{"compound": "BiGeTe3", "space_group": "No. 162", "system": "start: HSE06", "method": "G₀W₀@HSE06 with spin-orbit coupling", "class margin from G₀W₀ quasiparticle energies [eV]": 0.30, "E_inv (G0W0, negative for inverted bands) [eV]": 0.30}